* BaYTe2 (space group R-3m): r²SCAN+rVV10 optical dielectric constant (real part, 633 nm) 2.3, Im(ε) at 633 nm 1.3